According to r²SCAN, H6 Ir1 Y1 [R$\bar{3}$m] has a bulk modulus of 85 GPa.
At the derived from diffusion Monte Carlo on cohesion (with LDA's fixed nodes) and from the RPA on formation and cohesion (on r2SCAN's orbitals) level, C1 N2 O1 Sr2 [Pnma] shows a shortfall of the RPA's cohesive energy of 0.20 eV per atom.
At the HISS+SOC level, a (11$\bar{2}$0)-oriented film of ordered Ga$_{0.25}$Al$_{0.75}$P$_{0.75}$As$_{0.25}$ (slab thickness of about 10 Å, indexed in the ordered cell, As atoms nearest the surface replaced with Sb) shows a theoretical band gap of 2.4 eV.
At the r²SCAN level, Ag7 F12 Pb1 [Cm] shows a nearest neighbours (Ag–F) of 2.11 Å and a nearest neighbours (Pb–F) of 2.38 Å.
At the r2SCAN+rVV10 level, Ag1 P1 Rb2 S4 [P$\bar{1}$] shows a bulk modulus of 22 GPa.
At the r²SCAN level, Ga1 Mg4 [Imma] shows an interband ε2 (0.5 eV) of 145, an interband ε2 (0.75 eV) of 86, an interband ε2 (1 eV) of 68, an interband ε2 (1.25 eV) of 60, an interband ε2 (1.5 eV) of 45 and an interband ε2 (2 eV) of 21.
At the GGA-PBEsol level, Pb2 Se3 Sn1(100) surface [Cmmm] (film thickness 9.1 Å) shows a surface electron affinity of 3.8 eV.
At the r2SCAN+rVV10 level, SiC(110) (F$\bar{4}$3m) deposited on CoCr$_{2}$O$_{4}$(110) shows a work of separation of 2.57 J/m², a shortest distance across of 1.68 Å and an interface dipole of 0.91 eV.
At the r2SCAN+DMFT at 600 K with a fixed double counting level, D019 Co3Pt [P63/mmc] shows a magnetic ions' share of the states at the poorer edge of the gap by DMFT, taken as 0 if there is no gap or a wide band sets it of 0.00 % and a mean lasting moment of the Co atoms by DMFT of 0.84 μB.
At the HSE06 level, Cr2 Mg1 O6 [C2/m] shows a theoretical band gap of 2.6 eV.
According to r²SCAN, Au2 Cu1 Sr6 [Pnnm] has a mean Bader charge (Sr) of 1.08 e, a mean Bader charge (Cu) of -2.02 e and a mean Bader charge (Au) of -2.24 e.
According to r2SCAN + spin-orbit coupling, holes in Ca3LaP2N [Immm] (remark: The undoped crystal's own electrons and holes change the coefficient by 10 μV/K or more up to 10¹⁸ per cm³ at 900 K, and the second set's often at heavier doping and lower temperature too. Those values hang on the gap, and on giving electrons and holes the same relaxation time. r2SCAN usually makes a gap too narrow. HSE06 gives these bands a gap of 1.41 eV) has a Seebeck coefficient at 300 K (doping 1e+18 per cm³) of 557 μV/K, a Seebeck coefficient at 300 K (doping 1e+19 per cm³) of 360 μV/K, a Seebeck coefficient at 300 K (doping 1e+20 per cm³) of 174 μV/K and a Seebeck coefficient at 300 K (doping 1e+21 per cm³) of 52 μV/K.
At the r²SCAN level, Sr3Mg2Au4 [C2/m] shows an interband ε2 (3 eV) of 3.7 and an interband ε2 (5 eV) of 4.2.
According to sX-LDA, Lu1 Nb1 O8 Si2 [I$\bar{4}$m2] has a theoretical smallest direct gap of 4.332 eV.
According to HSE06, 3R-WS$_{2}$ [R3m] has a theoretical least direct gap of 2.32 eV, a theoretical band gap with spin-orbit coupling of 1.45 eV and a theoretical least direct gap with spin-orbit coupling of 2.03 eV. Measurements on it find a smallest direct gap of 2.06 eV (3R, 77 K, A exciton transition energy, exciton binding not added) and an optical gap of 2.07 eV (3R).
According to PET-MAD-S 1.6 (machine-learned potential), Cu2 In1 Mg4 [R$\bar{3}$m] has a formation energy of 0.0 eV per atom.